Simulation summary

DFT (PBE) predicts that ordered Cd0.5Hg0.5Te (P-4m2) has a unit-cell volume (4 atoms) of 146.6 Å³.

DFT (PBEsol) predicts that B2 NiTi (Pm-3m) has a unit-cell volume of 26.19 Å³ and a number of atoms in the cell of 2.

DFT (r2SCAN) predicts that Ni4SnAs3 (Imm2) has a unit-cell volume (Z = 2) of 235.4 Å³ and a volume per atom of 14.71 Å³.

DFT (r2SCAN) predicts that LaY2Ni9 (R-3m) has a unit-cell volume (hexagonal axes) of 520.6 Å³ and a number of atoms in the cell of 36.

SevenNet-0 (machine-learned potential) gives HfAlC2 (P4/mmm) a unit-cell volume (Z = 1) of 46.20 Å³.

DFT (r2SCAN) gives ordered In0.5Al0.5N (R-3m) a unit-cell volume (hexagonal axes) of 125.3 Å³ and a number of atoms in the cell of 12.

DFT (r2SCAN) gives NaCa2N (R3m) a unit-cell volume (hexagonal axes) of 323.0 Å³ and a number of atoms in the cell of 12.

r2SCAN-L predicts that Mg2LaZn2 (Fmmm) has a unit-cell volume (20 atoms) of 452.6 Å³.

DFT (r2SCAN) predicts that LaSc2In (P4/mmm) has a unit-cell volume (Z = 1) of 105.7 Å³.

r2SCAN+rVV10 gives NbPdSi (P-62m) a unit-cell volume of 135.0 Å³ and a number of atoms in the cell of 9.

hybrid DFT (HSE06) predicts that Ga2Al2BN5 (Imm2) has a unit-cell volume (Z = 2) of 195.2 Å³.

hybrid DFT (HSE06) gives AgCu2SbSe4 (I-42m) a unit-cell volume of 391.4 Å³ and a number of atoms in the cell of 16.

DFT (PBEsol) gives Zr2RuGe (P2_1/m) a unit-cell volume of 147.2 Å³ and a number of formula units Z of 2.

DFT (PBE) predicts that ScPtAs (Pnma) has a unit-cell volume of 208.2 Å³ and a number of atoms in the cell of 12.

HSE06+D3 predicts that HgHSO4 (P-1) has a unit-cell volume of 198.5 Å³, a number of formula units Z of 2 and a volume per atom of 14.18 Å³.

DFT (r2SCAN) predicts that MnAu (P4/nmm) has a unit-cell volume of 65.64 Å³ and a number of atoms in the cell of 4.

PBE+D3(BJ) gives LaBi2 (Cmce) a unit-cell volume (24 atoms) of 780.6 Å³.

vdW-DF3-opt2 gives Nb3S4 (P-3m1) a unit-cell volume (7 atoms) of 118.3 Å³.

DFT (PBEsol) predicts that Ag2FeGeTe4 (I-42m) (remark: not the ground state) has a unit-cell volume (Z = 2) of 379.0 Å³ and a volume per atom of 23.69 Å³.

DFT (r2SCAN) gives K3PaSn2O6 (P-3m1) a unit-cell volume (12 atoms) of 228.6 Å³ and a volume per atom of 19.05 Å³.

DFT (r2SCAN) predicts that TaSbAs (C2/m) has a unit-cell volume of 247.7 Å³ and a number of formula units Z of 4.

r2SCAN+rVV10 gives CuPt-type InGaP2 a unit-cell volume (hexagonal axes) of 273.0 Å³ and a number of formula units Z of 3.

DFT-LDA gives YInSc2N4 (Pmm2) a unit-cell volume of 96.43 Å³ and a number of atoms in the cell of 8.

DFT-LDA gives Ra2Cu4AsP3 (Amm2) a unit-cell volume of 385.0 Å³ and a number of formula units Z of 2.

DFT (r2SCAN) gives Pd3S2 (C2/c) a unit-cell volume of 334.0 Å³ and a number of formula units Z of 4.

DFT-LDA gives sodium yttrium sulfide (R-3m) a unit-cell volume (hexagonal axes) of 254.4 Å³, a number of atoms in the cell of 12 and a volume per atom of 21.20 Å³.

r2SCAN+U predicts that lead metavanadate (C2/m) has a unit-cell volume (Z = 2) of 235.1 Å³.

DFT (PBEsol) predicts that TaRu2Co (Pmm2) has a unit-cell volume (8 atoms) of 107.7 Å³ and a volume per atom of 13.46 Å³.

rVV10 predicts that dimolybdenum trisulfide (P2_1/m) has a unit-cell volume (10 atoms) of 171.6 Å³.

r2SCAN+rVV10 predicts that tantalum oxide dichloride (C2/m) has a unit-cell volume (Z = 4) of 317.9 Å³.

optPBE-vdW predicts that VTa2Nb2 (P-1) has a unit-cell volume (Z = 1) of 87.03 Å³.

DFT (r2SCAN) predicts that Ge2TeO6 (P-31m) has a unit-cell volume (9 atoms) of 98.55 Å³.